DFT results

According to r2SCAN, SrZn4 [I4/mmm] has a volume of the unit cell of 200.4 Å³ and a number of formula units Z of 2. According to HSE06+D3, C<sub>6</sub>H<sub>7</sub>N<sub>3</sub>OS [P2<sub>1</sub>/c, #14] has a volume of the unit cell of 760.7 Å³ and a number of formula units Z of 4. According to PBEsol, ScCu<sub>4</sub>Zn [F-43m, #216] has a volume of the unit cell of 319.3 Å³ and a number of formula units Z of 4. At the EAM (force field) level, AgCuAl<sub>2</sub> [P-6m2, #187] (remark: doubtful: it relaxed to a cell whose proportions differ from the given one's by over 8%) shows a volume of the unit cell of 62.44 Å³ and a number of atoms in the cell of 4. At the AM05 level, NbRhAl<sub>5</sub> [P4/mmm, #123] shows a volume of the unit cell of 112.3 Å³ and a number of atoms in the cell of 7. According to PBEsol, Be2TaVGa2 [P-6m2] has a volume of the unit cell of 75.76 Å³ and a number of formula units Z of 1. According to r2SCAN+U, Cu<sub>3</sub>Nb<sub>2</sub>O<sub>8</sub> [P-1, #2] has a volume of the unit cell (Z = 1) of 149.8 Å³ and a volume per atom of 11.52 Å³. At the PET-OMAD-S (machine-learned potential) level, BiNbO<sub>4</sub> [P-4m2, #115] shows a volume of the unit cell (Z = 1) of 73.07 Å³ and a volume per atom of 12.18 Å³. According to PBEsol, Ni31Ge6Si6 [P321] has a volume of the unit cell of 470.4 Å³ and a number of atoms in the cell of 43. According to rev-vdW-DF2, LaBi<sub>2</sub>Se [Cmcm, #63] has a volume of the unit cell of 503.5 Å³ and a number of formula units Z of 4. According to SCAN, TiCuCoAl [F-43m, #216] (remark: doubtful: a missing or small moment may come from starting with too little spin, or none) has a volume of the unit cell of 200.4 Å³ and a number of atoms in the cell of 16. According to r2SCAN, NaSr2Y(CN2)4 [P-1] has a volume of the unit cell (Z = 1) of 238.1 Å³ and a volume per atom of 14.88 Å³.